crystal  symmetry  theory  states at the Fermi level [per eV per atom]
Y2Ga  Pmmn  DFT-r2SCAN  0.53
NbS3-HP  P21/m  r2SCAN+rVV10  0.11
YTaN2  P63/mmc  DFT-r2SCAN  0.023
WRhPt6  I4/mmm  DFT-r2SCAN  1.10